Crystal  Symmetry  Theory  Remark  Result
Cd2AsCl  P3m1  RPBE  doubtful: it relaxed to a cell whose proportions differ from the given one's by over 8%  volume of the conventional unit cell 149.4 Å³; number of formula units Z 1
Zr2Si3C5  P3m1  r²SCAN  -  conventional cell volume 127.3 Å³; number of formula units Z 1
Rh6Ni5Pt3  Amm2  PET-OMat-S (machine-learned potential)  -  cell volume (Z = 2) 373.9 Å³
high-temperature Li3InBr6  -  r2SCAN+rVV10  -  conventional cell volume 497.2 Å³; number of formula units Z 2
Cd3Zn3S2Se4  Pm  PBEsol  -  cell volume V 288.6 Å³; number of atoms in the cell 12
Mn4Co4C  I4/mmm  r²SCAN  -  volume of the conventional unit cell (18 atoms) 203.0 Å³; volume per atom 11.28 Å³
TaNbAl4  F-43m  PBEsol  -  volume of the conventional unit cell 372.5 Å³; number of atoms in the cell 24
Zr3TiGe4O12  Pm  r²SCAN  -  cell volume V 276.6 Å³; number of formula units Z 1
Ni2SnS2  Pbcn  r²SCAN  -  unit-cell volume (Z = 4) 314.0 Å³
HfNb2Mo3  Cmmm  r2SCAN+SOC  -  unit cell volume 205.4 Å³; number of formula units Z 2
BaCeUS6  P-31c  r2SCAN+rVV10  -  unit cell volume 533.2 Å³; number of atoms in the cell 18
InAlGaSb3  Cm  PET-MAD-S 1.6 (machine-learned potential)  -  unit cell volume (Z = 4) 746.2 Å³
GdAg7ZnSn3Te4Se8  P1  r2SCAN+rVV10  -  unit-cell volume (Z = 1) 696.7 Å³; volume per atom 29.03 Å³
In2GaAlP2As2  Cm  PET-OMat-S (machine-learned potential)  -  unit cell volume 799.3 Å³; number of atoms in the cell 32; volume per atom 24.98 Å³
CaScFeH6  F-43m  r²SCAN  -  cell volume 302.8 Å³; number of atoms in the cell 36
TaTe2 (tantalum(IV) telluride)  Pnma  PBE+D3(BJ)  -  volume of the unit cell 306.4 Å³; number of atoms in the cell 12
WZ gallium monoarsenide  -  r2SCAN+rVV10  -  cell volume 90.00 Å³; number of formula units Z 2
ZrSi2 (zirconium disilicide)  P6/mmm  r²SCAN  -  cell volume V (Z = 1) 49.68 Å³
CS2  P42/mnm  rVV10  -  unit-cell volume 153.0 Å³; number of formula units Z 2
CrMoN2  R3m  r²SCAN  -  cell volume V (hexagonal axes, Z = 3) 114.5 Å³
MgCuAgGeO4  I-4  PBEsol  -  volume of the unit cell 201.0 Å³; number of formula units Z 2; volume per atom 12.56 Å³
Ti3TaIn2  P-3m1  r2SCAN+SOC  -  unit cell volume (6 atoms) 109.5 Å³; volume per atom 18.25 Å³
AgPS2  P4mm  GAM  -  unit cell volume (Z = 1) 81.59 Å³
Hf3Zr2TiCu6  Cmm2  PBEsol  -  cell volume V (24 atoms) 386.3 Å³